Computed values

Within r²SCAN, Zr4C2Sb (space group Cmcm) is found to have a unit cell volume of 484.4 Å³ and a number of atoms in the cell of 28.
indium sesquioxide (space group P-3m1) was studied in PET-MAD-S 1.6 (machine-learned potential), where its unit cell volume (5 atoms) equals 61.89 Å³ and its volume per atom equals 12.38 Å³.
Within r2SCAN+rVV10, C18H24N6NiS4 (space group C2) is found to have a volume of the conventional unit cell (106 atoms) of 1058 Å³ and a volume per atom of 9.980 Å³.
Ni3Ru (space group R-3m) was studied in PET-OMat-S (machine-learned potential), where its unit cell volume (hexagonal axes) equals 140.5 Å³ and its number of formula units Z equals 3.